{"formula": "hexagonal molybdenum monoarsenide", "sg": "P6₃/mmc", "xc": "PBEsol", "volume of the unit cell (Z = 2) [Å³]": 63.37}
{"formula": "orthorhombic Ag₃CuF₈", "sg": "C222", "xc": "r2SCAN", "unit cell volume (Z = 2) [Å³]": 379.9}